* Sr3In2F12 in P4/mbm: r²SCAN electron density of states mass 0.58 m_e, effective density of conduction states at 300 K 1.1e+19 per cm³, distance to the next conduction band 1.24 eV, hole mass 24 m_e, hole density of states mass 24 m_e, effective density of valence states at 300 K 3e+21 per cm³
* SrLa3Cu2O8 in Amm2: HSE06 sizes of the largest moments within atomic spheres (Cu) 0.97 μB, sizes of the largest moments within atomic spheres (O) 0.21 μB
* P-3m1 MgO2H2(0001) on Fm-3m Li2O(111): r2SCAN+rVV10 work of separation 0.799 J/m², shortest distance across 1.65 Å, interface dipole -0.668 eV
* BaSrTi2O6 in I4mm: r²SCAN electrons per atom (filled shells, Ba 5p) 5.9, band centre from the valence band top (filled shells, Ba 5p) -10.04 eV, electrons per atom (filled shells, Ti 3d) 2.0, band centre from the valence band top (filled shells, Ti 3d) -3.20 eV, electrons per atom (filled shells, O 2p) 5.1, band centre from the valence band top (filled shells, O 2p) -2.22 eV
* CaTiTa3V2Co2Ru4Sb7 in R3m: r²SCAN formation energy -0.46 eV/atom
* La4Bi2PSe in P2/m: r2SCAN+rVV10 states at the Fermi level 0.32 per eV per atom
* Sr2ScNbO6 in C2/m, +3.6% [001]/[010] shear strain: TASK calculated smallest direct gap 4.081 eV
* Fe2CoPt5 in Pbam: r²SCAN elastic constant (C11) 383 GPa, elastic constant (C12) 138 GPa, elastic constant (C13) 195 GPa, elastic constant (C22) 372 GPa, elastic constant (C23) 194 GPa, elastic constant (C33) 316 GPa